Calculated properties

formula	space group	theory	result
PtRbCsC2	No. 156	HSE06	unit cell volume (5 atoms) 141.0 Å³
AgHf	No. 129	r²SCAN+D4	unit-cell volume (4 atoms) 76.72 Å³
Mn4BC	No. 97	GGA-PBEsol	volume of the conventional unit cell (Z = 2) 100.0 Å³
Cu3NbTe2Se2	Cmm2	r²SCAN	unit cell volume (16 atoms) 393.8 Å³; volume per atom 24.61 Å³